Calculated properties

Compound, Symmetry, Case, lab value, Functional, Remark, Result
Mg₃SeS₂, "Cc, no. 9", calculated at 300 K, -, DFT (r2SCAN), -, 50% thermal conductivity accumulation frequency 54 cm⁻¹; 90% thermal conductivity accumulation frequency 143 cm⁻¹
HgGaAlTe3Se, P1, -, -, DFT (r2SCAN), -, formation energy per atom -0.5 eV atom⁻¹
InAl₇P₂As₆, "Pm, no. 6", -, -, hybrid DFT (HSE06), -, cell length a 6.952 Å; b-axis length 4.015 Å; length of lattice vector c 13.30 Å; density ρ 3.702 g cm⁻³; mean nearest-neighbour (NN) spacing 2.425 Å; angle β between the conventional lattice vectors a and c 99.97 degrees
Hf3TiN4, R-3m, -, -, DFT (r2SCAN), -, L* value 95; redness (a*) -1; CIELAB b* 12; chroma in the CIE L*a*b* colour space 12
Pt₁₁AsS₂₄, "R3̄, no. 148", -, -, rev-vdW-DF2, -, density ρ 7.48 g cm⁻³; energy relative to the most stable decomposition products 8 meV per atom; D(E_F) 0.24 per eV per atom
AgCu2PSe4, I-42m, "Mg on Cu's site, in the growth that favours it most", -, r2SCAN with HSE06 band edges, further charges may be stable, defect formation energy of the +1 charge state for E_F at the valence band edge 0.47 eV; defect formation energy of the 0 charge state for E_F at the valence band edge 1.71 eV
ilmenite-type LiNbO3, R-3, +3% shear strain between [1-100] and [11-20], "unstrained LiNbO3 (R3c): smallest direct gap 3.8 eV (single crystal, optical absorption)", SCAN, -, calculated lowest direct bandgap 4.331 eV
Ag₃Ni₃PtO₈, "C2/m, no. 12", -, -, hybrid DFT (HSE06), -, calculated band gap in one spin channel 2.61 eV
CrAsSe₄, "C2/m, no. 12", calculated at 300 K, -, r2SCAN+rVV10, -, median v_g of heat-carrying phonons along the κ_max direction 2.1 km s⁻¹; κ-weighted median phonon lifetime for transport along the most conductive direction 11 ps
TlPuCl₅, "C2/c, no. 15", -, -, r2SCAN+rVV10 shifted to the HSE06 gap, -, calculated energy difference ΔE (absorption onset minus band gap) 0.13 eV; direct absorption onset at α = 10 μm⁻¹ 4.66 eV; coefficient of direct absorption for 589 nm light 0.00 per μm; photovoltaic efficiency limit of a 0.5 μm film from direct optical transitions 14.0 %
schafarzikite-type ZnSb₂O₄, -, "Te-on-Sb substitution, growth conditions giving the lowest defect formation energy", -, r2SCAN with HSE06 band edges, further charges may be stable, E_form (E_F at midgap) 1.12 eV
AgScSe₂, "P3̄m1, no. 164", "native Se interstitial, growth conditions giving the lowest defect formation energy", -, r2SCAN with HSE06 band edges, -, E_form (E_F at midgap) 2.26 eV
Sr4Zn3F14, P-62m, -, -, DFT (r2SCAN), -, slope of E_g versus pressure 33.4 meV/GPa; calculated bandgap volume deformation potential α_V -2.61 eV; calculated derivative of the smallest direct gap with respect to ln V -2.79 eV; bulk modulus under hydrostatic loading 78.0 GPa
CsKPo, "P4/nmm, no. 129", -, -, r2SCAN + spin-orbit coupling, -, spin-splitting energy ΔE (VB) 0.00 meV; valence-band linear Rashba/Dresselhaus spin-splitting coefficient 0.00 eV Å; spin splitting of the conduction band 0.00 meV; spin-splitting strength α in the conduction band 0.00 eV Å
CuCd₂InSe₄, "Cm, no. 8", -, -, r2SCAN+rVV10, -, "3d orbital population per Cu atom (occupied states) 9.8; copper 3d band centre (filled states only, Fermi level at zero) -1.60 eV; 4d orbital population per Cd atom (occupied states) 10; cadmium 4d band centre (filled states only, Fermi level at zero) -8.80 eV; 5s orbital population per In atom (occupied states) 1.1; indium 5s band centre (filled states only, Fermi level at zero) -6.82 eV"
BaAu₆Ge, "R3̄m, no. 166", -, -, hybrid DFT (HSE06), -, density of states N(E) averaged over approximately E_F ± 0.2 eV 0.285 states/eV per atom
Co2NiZn8, Immm, -, -, DFT (r2SCAN), -, "3d orbital population per Co atom (occupied states) 8.0; cobalt 3d band centre (filled states only, Fermi level at zero) -2.50 eV; 3d orbital population per Ni atom (occupied states) 9.1; nickel 3d band centre (filled states only, Fermi level at zero) -1.93 eV; 3d orbital population per Zn atom (occupied states) 10; zinc 3d band centre (filled states only, Fermi level at zero) -7.75 eV"
BaLaAgTeSe2, Cmcm, -, -, r2SCAN+rVV10, -, E above hull 40 meV per atom; atomization energy per atom 4.65 eV atom⁻¹; density ρ 5.91 g cm⁻³; spin-orbit-corrected formation energy per atom -1.730 eV atom⁻¹
Zr4IrRhCo2, Amm2, -, -, DFT (r2SCAN), -, volume per atom 17 Å³ per atom
RbNaAg₂Cl₄, "I222, no. 23", -, -, hybrid DFT (HSE06), -, calculated bandgap energy 2.8 eV
hexagonal W₂N₃, -, -, -, r2SCAN+rVV10, -, calculated bandgap energy 0.0 eV
CaSiO₃, "C2/m, no. 12", -, -, r2SCAN shifted to the HSE06 gap, -, direct absorption onset at α = 1 μm⁻¹ 7.19 eV; calculated energy difference ΔE (absorption onset minus band gap) 0.53 eV; direct absorption onset at α = 10 μm⁻¹ 7.93 eV; coefficient of direct absorption for 589 nm light 0.00 per μm; photovoltaic efficiency limit of a 0.5 μm film from direct optical transitions 0.0 %
Y₃Rh₂Al₉, "Immm, no. 71", -, -, DFT (r2SCAN), -, interband contribution to ε_2 at 0.5 eV 31; interband contribution to ε_2 at 0.75 eV 34; interband contribution to ε_2 at 1 eV 34; interband contribution to ε_2 at 1.25 eV 35; interband contribution to ε_2 at 1.5 eV 30; interband contribution to ε_2 at 2 eV 24
B₀.₆₂Al₀.₃₃Zr₀.₀₅O₁.₅₂ glass, -, -, -, DFT (r2SCAN), a learned potential made the glass, static dielectric constant ε_0 5.46
In₂TeO₆, "P4₂/mnm, no. 136", (201) facet, -, DFT (r2SCAN), -, surface energy 1.4 J m-2
C₂₀H₂₀CuN₁₀O₈, "P1̄, no. 2", -, -, r2SCAN+rVV10, -, E above hull 353 meV per atom; atomization energy per atom 4.83 eV atom⁻¹; density ρ 1.73 g cm⁻³
Zr2B3, Cmcm, -, -, hybrid DFT (HSE06), -, volume per atom 11 Å³ per atom
CaLa₂Ag₂Al₇, "R3̄m, no. 166", -, -, DFT (r2SCAN), -, "5d orbital population per La atom (occupied states) 2.4; lanthanum 5d band centre (filled states only, Fermi level at zero) -1.99 eV; 4f orbital population per La atom (occupied states) 0.2; lanthanum 4f band centre (filled states only, Fermi level at zero) -1.31 eV; 4d orbital population per Ag atom (occupied states) 9.8; silver 4d band centre (filled states only, Fermi level at zero) -5.62 eV"
Cr₃SnS₈, "R3̄m, no. 166", -, -, DFT (r2SCAN), -, d ln M/d ln V 0.68; bulk modulus under hydrostatic loading 43.7 GPa
AuCu₂In, "P4/mmm, no. 123", -, -, DFT (r2SCAN), -, volume per atom 15 Å³ per atom
InGa₄N₃As₂, "R3m, no. 160", -, -, HSE12, -, density of states N(E) averaged over approximately E_F ± 0.2 eV 0.070 states/eV per atom
TaW, Cmmm, -, -, BLYP, -, density of states N(E) averaged over approximately E_F ± 0.2 eV 0.776 states/eV per atom; mean Fermi velocity ⟨v_F⟩ 6.295 10⁵ m/s